Simulation summary

Mg2TeSe (P4/mmm) was studied in PET-OMat-S (machine-learned potential), where its unit-cell volume equals 95.72 Å³ and its number of formula units Z equals 1. LuY$_{2}$K$_{3}$Te$_{6}$ (C2/m) was studied in DFT (r2SCAN), where its unit-cell volume equals 846.9 Å³ and its number of formula units Z equals 2. Within r²SCAN+D3(BJ)-ATM+SOC, RhYC$_{2}$ (Amm2) is found to have a unit-cell volume of 105.8 Å³, a number of atoms in the cell of 8 and a volume per atom of 13.22 Å³. Zn2SiO4 (R-3) was studied in DFT (r2SCAN), where its unit-cell volume (hexagonal axes) equals 1562 Å³, its number of formula units Z equals 18 and its volume per atom equals 12.40 Å³. NbRu2IrO8 (Cmm2) was studied in PET-OMat-S (machine-learned potential), where its unit-cell volume equals 268.5 Å³, its number of atoms in the cell equals 24 and its volume per atom equals 11.19 Å³. Cu3TiTa3O11 (R-3c) was studied in r²SCAN+U, where its unit-cell volume (hexagonal axes, 108 atoms) equals 1236 Å³. NaBi4Mg2O4F9 (Cmc21) was studied in HSEsol, where its unit-cell volume (80 atoms) equals 1026 Å³ and its volume per atom equals 12.83 Å³. Within DFT (PBEsol), K$_{4}$As$_{3}$PH$_{4}$ (P1) is found to have a unit-cell volume of 306.8 Å³ and a number of atoms in the cell of 12. Be$_{2}$RbPS (I4mm) was studied in DFT (r2SCAN), where its unit-cell volume (Z = 2) equals 187.7 Å³ and its volume per atom equals 18.77 Å³. Within MACE-MPA-0 (machine-learned potential), BiAlO3 (R3m) is found to have a unit-cell volume (hexagonal axes) of 176.1 Å³ and a number of atoms in the cell of 15. CuLaGe$_{2}$ (Cmcm) was studied in DFT (PBEsol), where its unit-cell volume (Z = 4) equals 313.0 Å³. CuCsO (Cmcm) was studied in r²SCAN+rVV10, where its unit-cell volume (12 atoms) equals 302.2 Å³. InTi$_{4}$Sb (C2/m) was studied in DFT (r2SCAN), where its unit-cell volume equals 220.2 Å³ and its number of formula units Z equals 2. Sr$_{4}$Mg$_{4}$Co$_{3}$SnP$_{8}$O$_{32}$ (P1) was studied in r²SCAN+U, where its unit-cell volume (Z = 1) equals 629.7 Å³. Within DFT (r2SCAN), Mg3AgGa4 (Immm) is found to have a unit-cell volume (Z = 2) of 301.0 Å³. Within PET-OMat-S (machine-learned potential), ZnRh$_{5}$ (P4/mmm) is found to have a unit-cell volume (Z = 1) of 84.12 Å³. Within DFT (PBEsol), ordered Hg$_{0.5}$Mg$_{0.5}$Se$_{0.5}$Te$_{0.5}$ (P4/mmm) is found to have a unit-cell volume of 97.68 Å³ and a number of atoms in the cell of 4. Within SevenNet-0+D3(BJ) (machine-learned potential), Si$_{2}$GeO$_{6}$ (C2) is found to have a unit-cell volume of 233.4 Å³ and a number of atoms in the cell of 18. MoZr$_{2}$N$_{3}$ (Immm) was studied in DFT-LDA, where its unit-cell volume equals 131.1 Å³, its number of formula units Z equals 2 and its volume per atom equals 10.93 Å³. Within r²SCAN+U, Np$_{3}$SrK$_{4}$O$_{12}$ (Im$\bar{3}$m) is found to have a unit-cell volume of 644.8 Å³ and a number of formula units Z of 2. Within DFT (r2SCAN), ordered Mg$_{3}$Sb$_{1.5}$As$_{0.5}$ (R$\bar{3}$m) is found to have a unit-cell volume (hexagonal axes) of 822.6 Å³, a number of atoms in the cell of 30 and a volume per atom of 27.42 Å³. Within DFT (PBE), Al$_{2}$Co$_{3}$Ti (P$\bar{3}$m1) is found to have a unit-cell volume of 72.12 Å³ and a number of atoms in the cell of 6. GaPdNi (Pnma) was studied in DFT (r2SCAN), where its unit-cell volume (Z = 4) equals 157.4 Å³. SnCdSe$_{2}$ (P4/mmm) was studied in WC, where its unit-cell volume (Z = 1) equals 98.96 Å³.